AlCu2TeSe2 (No. 36) by r2SCAN → average volume of copper atoms by Bader partitioning 15.3 Å^3, average volume of aluminum atoms by Bader partitioning 7.5 Å^3, average volume of tellurium atoms by Bader partitioning 39.5 Å^3, average volume of selenium atoms by Bader partitioning 30.1 Å^3
MgBa3Sb2O9 (No. 194) by r2SCAN → hydrostatic pressure coefficient of the energy gap 63.8 meV/GPa, calculated volume deformation potential of the band gap aV -7.08 eV, calculated direct-gap volume deformation potential aV -7.08 eV, bulk modulus under hydrostatic loading 111 GPa
LiNaH4O2BrI (No. 6), P = 2 GPa by PBEsol → lowest optical phonon frequency at Γ (imaginary shown as negative) 65.09 cm^-1, one-third of the trace of the high-frequency dielectric tensor 3.133, n∞ (orientational average) 1.770
Li4NCl (No. 166) by derived from HSE06, and from the study of self-trapping (r²SCAN, with the carrier's self-interaction removed) → calculated band-gap energy reduced by the depth of the small hole polaron level 2.16 eV